At the WC level, silver chloride (space group P63mc) (remark: doubtful: it includes the strain energy of another functional's geometry) shows an energy relative to the rocksalt structure of 23.80 meV/atom.